First-principles data

chalcopyrite copper gallium selenide (CuGaSe2), temperature: 300 by self-consistent phonons (a learned potential corrected by r2SCAN, on DFT's structure as the potential relaxed it when warm) -> vibrational free energy F_vib at T = 300 K (SCPH, r²SCAN-corrected ML potential) -30.6 meV/atom, vibrational entropy at 300 K by SCPH in a potential corrected to r2SCAN 144.8 J/(mol K), SCPH stabilisation temperature with a machine-learned force field corrected to the r2SCAN level 0.0 K, lattice anharmonicity σ at 300 K (SCPH with an r²SCAN-corrected force field, zero-point effects omitted) 0.25
Na2Li2Cu2Se3 (No. 107), temperature: 300 by self-consistent phonons (a learned potential corrected by r2SCAN, on DFT's structure as the potential relaxed it when warm) -> vibrational free energy F_vib at T = 300 K (SCPH, r²SCAN-corrected ML potential) -27.7 meV/atom, vibrational entropy at 300 K by SCPH in a potential corrected to r2SCAN 316.8 J/(mol K)
SrZn2N2 (No. 164), temperature: 300 by self-consistent phonons (a learned potential corrected by r2SCAN, on DFT's structure as the potential relaxed it when warm) -> vibrational free energy F_vib at T = 300 K (SCPH, r²SCAN-corrected ML potential) 12.2 meV/atom, vibrational entropy at 300 K by SCPH in a potential corrected to r2SCAN 124.5 J/(mol K), SCPH stabilisation temperature with a machine-learned force field corrected to the r2SCAN level 0.0 K
LiZnSb (F-43m), temperature: 300 by self-consistent phonons (a learned potential corrected by r2SCAN, on DFT's structure as the potential relaxed it when warm) -> vibrational free energy F_vib at T = 300 K (SCPH, r²SCAN-corrected ML potential) -23.6 meV/atom, vibrational entropy at 300 K by SCPH in a potential corrected to r2SCAN 103.5 J/(mol K), SCPH stabilisation temperature with a machine-learned force field corrected to the r2SCAN level 0.0 K, lattice anharmonicity σ at 300 K (SCPH with an r²SCAN-corrected force field, zero-point effects omitted) 0.29
Ca3SbN (Pm-3m), temperature: 300 by self-consistent phonons (a learned potential corrected by r2SCAN, on DFT's structure as the potential relaxed it when warm) -> vibrational free energy F_vib at T = 300 K (SCPH, r²SCAN-corrected ML potential) -8.7 meV/atom, vibrational entropy at 300 K by SCPH in a potential corrected to r2SCAN 151.0 J/(mol K), SCPH stabilisation temperature with a machine-learned force field corrected to the r2SCAN level 0.0 K
NaSiBO4 (No. 82), temperature: 300 by self-consistent phonons (a learned potential corrected by r2SCAN, on DFT's structure as the potential relaxed it when warm) -> vibrational free energy F_vib at T = 300 K (SCPH, r²SCAN-corrected ML potential) 83.9 meV/atom, vibrational entropy at 300 K by SCPH in a potential corrected to r2SCAN 93.8 J/(mol K), SCPH stabilisation temperature with a machine-learned force field corrected to the r2SCAN level 0.0 K
HZO (HfZrO4) (No. 115), temperature: 300 by self-consistent phonons (a learned potential corrected by r2SCAN, on DFT's structure as the potential relaxed it when warm) -> vibrational free energy F_vib at T = 300 K (SCPH, r²SCAN-corrected ML potential) 39.5 meV/atom, vibrational entropy at 300 K by SCPH in a potential corrected to r2SCAN 115.8 J/(mol K), SCPH stabilisation temperature with a machine-learned force field corrected to the r2SCAN level 0.0 K
SrLaO2Br (No. 63), temperature: 300 by self-consistent phonons (a learned potential corrected by r2SCAN, on DFT's structure as the potential relaxed it when warm) -> vibrational free energy F_vib at T = 300 K (SCPH, r²SCAN-corrected ML potential) -16.0 meV/atom, vibrational entropy at 300 K by SCPH in a potential corrected to r2SCAN 165.5 J/(mol K)